Computed values

CsMoO(P2O7) [P21/c, monoclinic]; r²SCAN+U; mean Bader charge (Cs) 0.93 e; mean Bader charge (Mo) 2.71 e; mean Bader charge (P) 3.88 e; mean Bader charge (O) -1.43 e
PtSeS [P3m1, trigonal]; r²SCAN+SOC (remark: The undoped crystal's own electrons and holes change the coefficient by 10 μV/K or more up to 10¹⁸ per cm³ at 300 K, up to 10¹⁹ at 600 K and up to 10²⁰ at 900 K, and the second set's often at heavier doping and lower temperature too. Those values, of which some even have their sign reversed, hang on the gap, and on giving electrons and holes the same relaxation time. r2SCAN usually makes a gap too narrow. HSE06 gives these bands a gap of 0.58 eV); undoped carriers of each sign (300 K) 1.5e+17 per cm³; undoped carriers of each sign (600 K) 7.3e+18 per cm³; undoped carriers of each sign (900 K) 3.9e+19 per cm³
TiW3 intermetallic [Fm-3m, cubic]; the bands' velocities (r²SCAN, with PBEsol's spin-orbit correction); plasma energy in r2SCAN, with any correction for spin-orbit coupling 7.16 eV
F as an interstitial at the interface of CoSi2(001) on Si0.5Ge0.5(001), 1.62×10¹⁴ per cm²; HSE06 hybrid DFT (remark: another sort of site lies lower; the contact is strongly strained; a lone dopant may differ; an idealized interface; the same calculation in r2SCAN failed its lab check); segregation energy (from the interior of Si0.5Ge0.5) -1.35 eV; segregation energy (from the interior of CoSi2) -1.99 eV; partition energy (inside CoSi2 less inside Si0.5Ge0.5) 0.65 eV
ordered Mg0.2Cd0.8S [I-4, tetragonal], point defect Vac(Mg); r²SCAN+rVV10 with HSE06 band edges; unpaired electrons (charge +4) 0.00; unpaired electrons (charge +2) 0.00; unpaired electrons (charge 0) 0.00; unpaired electrons (charge -1) 1; unpaired electrons (charge -2) 0.00
magnesium rhodium germanide (Mg4Rh5Ge) [P4/mmm, tetragonal]; r2SCAN meta-GGA; mean Bader basin volume (Mg) 5.1 Å³; mean Bader basin volume (Rh) 22.4 Å³; mean Bader basin volume (Ge) 12.4 Å³
Cs2C2O4 [P21/c, monoclinic]; r²SCAN shifted to the HSE06 gap; refractive index at 589 nm (along b) 1.60; refractive index at 589 nm (at 30° from c) 1.61; refractive index at 589 nm (at 37° from a) 1.63
ordered In0.875Ga0.125P [F-43m, cubic]; r²SCAN+rVV10; net moment 0.00 μB/atom